Calculated properties

Q: What does PBEsol give for 3C-gallium(III) phosphide?
A: The electron effective mass m* is 0.32 m_0.
As measured, it has an electron mass of 0.34 m_e (zincblende).